{"compound": "scheelite-type DyNbO4", "system": "missing O atom (V_O), in the growth that favours it most", "method": "r²SCAN with HSE06 band edges", "remark": "further charges may be stable", "formation energy with Fermi level at valence band top (charge +2) [eV]": -5.52, "formation energy with Fermi level at valence band top (charge +1) [eV]": -2.29, "formation energy with Fermi level at valence band top (charge 0) [eV]": 1.73}
{"compound": "quadruple perovskite NdCu3Ru4O12", "method": "r²SCAN+U", "electrons per atom (filled shells, O 2p)": 4.9, "band centre from the Fermi level (filled shells, O 2p) [eV]": -4.92}
{"compound": "AsSeI", "space_group": "P21/c, monoclinic", "system": "on the r2SCAN+rVV10 structure", "method": "an optimally tuned hybrid with spin-orbit coupling", "computed band gap [eV]": 2.27}
{"compound": "HfCoSi", "space_group": "Pnma, orthorhombic", "system": "+1.2% biaxial strain in the (001) plane", "method": "BLYP", "density of states within about 0.4 eV of the Fermi level [states/eV per atom]": 0.686}
{"compound": "AuSiP", "space_group": "R3m, rhombohedral", "system": "free holes", "method": "r²SCAN+SOC", "remark": "The undoped crystal's own electrons and holes change the coefficient by 10 μV/K or more up to 10¹⁹ per cm³ at 900 K, and the second set's often at heavier doping and lower temperature too. Those values hang on the gap, and on giving electrons and holes the same relaxation time. r2SCAN usually makes a gap too narrow. HSE06 gives these bands a gap of 1.34 eV", "Seebeck coefficient at 300 K (doping 1e+18 per cm³) [μV/K]": 726, "Seebeck coefficient at 300 K (doping 1e+19 per cm³) [μV/K]": 528, "Seebeck coefficient at 300 K (doping 1e+20 per cm³) [μV/K]": 332, "Seebeck coefficient at 300 K (doping 1e+21 per cm³) [μV/K]": 148}
{"compound": "amorphous germanium-tellurium-selenium (25 at.% Ge, 25 at.% Te and 50 at.% Se)", "method": "r²SCAN+rVV10", "remark": "a learned potential made the glass", "harmonic heat capacity (500 K) [J/(g K)]": 0.273, "harmonic heat capacity (600 K) [J/(g K)]": 0.275}
{"compound": "LiAlSe2", "space_group": "Pna21, orthorhombic", "method": "r2SCAN", "remark": "signs depend on the cell's orientation", "piezoelectric stress coefficient (e15) [C/m²]": -0.11, "piezoelectric stress coefficient (e24) [C/m²]": -0.07, "piezoelectric stress coefficient (e31) [C/m²]": -0.11, "piezoelectric stress coefficient (e32) [C/m²]": -0.14, "piezoelectric stress coefficient (e33) [C/m²]": 0.23}
{"compound": "InIrO", "space_group": "P-3, trigonal", "method": "r2SCAN", "volume [Å³/atom]": 14.7}
{"compound": "RbV3O6(SeO3)2", "space_group": "P63, hexagonal", "method": "r2SCAN", "distance to the next valence band [eV]": 0.00}
{"compound": "Zn(0001) deposited on InTaO4(010)", "method": "r²SCAN+rVV10 with HSE06 band edges", "electron barrier [eV]": 1.65}
{"compound": "AgZnInTe3", "space_group": "Cm, monoclinic", "system": "(010)-oriented surface, top layer AgZnInTe3, then AgZnInTe3", "method": "r²SCAN+rVV10", "surface energy [J/m2]": 0.38}
{"compound": "Sc4SeS5", "space_group": "C2/m, monoclinic", "system": "N-on-Se substitution (N_Se), in the growth that favours it most", "method": "r²SCAN with HSE06 band edges", "remark": "further charges may be stable", "formation energy with Fermi level in mid gap [eV]": 2.12}
{"compound": "LiSr2GeH", "space_group": "P21/m, monoclinic", "method": "r2SCAN", "electron density of states mass [m_e]": 2.8, "effective density of conduction states at 300 K [per cm³]": 1.2e+20, "distance to the next conduction band [eV]": 0.00, "hole mass [m_e]": 0.77, "hole density of states mass [m_e]": 2.4, "effective density of valence states at 300 K [per cm³]": 9.3e+19}
{"compound": "film of half-Heusler YNiSb(110) on rhombohedral LaAlO3(10-14)", "method": "r²SCAN+rVV10", "work of separation [J/m²]": 1.05, "shortest distance across [Å]": 1.97, "interface dipole [eV]": 0.483}
{"compound": "FePtAl", "space_group": "Cmcm, orthorhombic", "method": "r2SCAN", "elastic constant (C11) [GPa]": 226, "elastic constant (C12) [GPa]": 143, "elastic constant (C13) [GPa]": 186, "elastic constant (C22) [GPa]": 293, "elastic constant (C23) [GPa]": 102, "elastic constant (C33) [GPa]": 296}
{"compound": "Fe6GaAl", "space_group": "P4/mmm, tetragonal", "method": "r2SCAN", "electrons per atom (filled shells, Al 3p)": 2.6, "band centre from the Fermi level (filled shells, Al 3p) [eV]": -3.94}
{"compound": "C18H18N2O6", "space_group": "P-1, triclinic", "method": "r²SCAN+rVV10", "electrons per atom (filled shells, N 2p)": 3.5, "band centre from the valence band top (filled shells, N 2p) [eV]": -4.07}
{"compound": "C16H30Si2", "space_group": "P-1, triclinic", "system": "at 0.5 GPa", "method": "PBEsol", "remark": "doubtful", "mean electron effective mass [m_e]": 6.16}
{"compound": "Li4Ag4SeS3", "space_group": "Cm, monoclinic", "method": "vdW-DF-C09", "formation energy [eV/atom]": -0.73}
{"compound": "Mg4Ni3Cu", "space_group": "P4/mmm, tetragonal", "method": "r2SCAN", "computed band gap [eV]": 0.00}
{"compound": "PdPt3Ga4", "space_group": "R3, rhombohedral", "method": "r2SCAN", "unscreened plasma energy of free electrons [eV]": 3.44, "least unscreened plasma energy over polarisations [eV]": 3.24, "lowest plasmon [eV]": 17.77, "sunlight absorbed by an opaque piece [%]": 46, "daylight through a 10 nm film [%]": 18, "width of hyperbolic range [eV]": 0.00}
{"compound": "Sr3FeTiO7", "space_group": "I4mm, tetragonal", "method": "r²SCAN+U", "states at the Fermi level [per eV per atom]": 0.058}
{"compound": "ScGe", "space_group": "Pnma, orthorhombic", "method": "r2SCAN", "wavelength (dip in reflectance) [nm]": 730, "reflectance (dip in reflectance) [%]": 42}
{"compound": "CaSn5Te6", "space_group": "C2/m, monoclinic", "method": "r²SCAN+rVV10", "band centre from the valence band top (filled shells, Te 5p) [eV]": -2.91}